DFT results

CAM-B3LYP gives Na2H11PO8 (space group Pmn21) (+1.5% uniaxial strain along [100]) a calculated min. direct gap of 10.35 eV.
r²SCAN+rVV10 gives triclinic C10H12ClCuNO4 (space group P-1, #2) a density-of-states mass of conduction electrons of 14 mₑ, a Nc at 300 K of 1.3e+21 cm⁻³, an energy difference from the first conduction band to the next with the same spin of 1.30 eV, a hole density-of-states effective mass of 21 mₑ, a valence band effective density of states Nv at 300 K of 2.3e+21 cm⁻³ and a splitting between the top valence band and the next same-spin band of 0.29 eV.
HSE06 hybrid DFT predicts that I on the Te site in α-MoTe2 has a (+/0) donor level above the valence band of 0.78 eV and a (+/0) donor level below the conduction band of 0.43 eV.
r2SCAN meta-GGA predicts that orthorhombic SrAu2ZnGe (space group Imm2, #44) has a Fermi-level density of states g(EF) in the presence of SOC of 0.37 per eV per atom.
DFT-LDA gives N substituting for Si (site 1 of 7) in Sn3Si7 (space group Imm2) (1 in 21) an average DOS within approximately ±0.4 eV of the Fermi level of 0.174 states/eV per atom.
r2SCAN meta-GGA gives CaAl (space group Cmcm) a hyperbolic bandwidth of 0.00 eV and an avg. Im ε_inter for λ from 800 to 2500 nm of 26.
r²SCAN + spin-orbit coupling gives tetragonal Mn2NiPtN (space group P4/mmm, #123) a magnetic anisotropy energy density of 2.16 MJ/m³ and a MAE of 0.40 meV per magnetic atom.
r2SCAN meta-GGA gives tetragonal Cu3Ag (space group P4/mmm, #123) a N_3d(EF) of Cu in states/(eV·Cu atom) of 0.093 and a N_4d(EF) of Ag in states/(eV·Ag atom) of 0.050.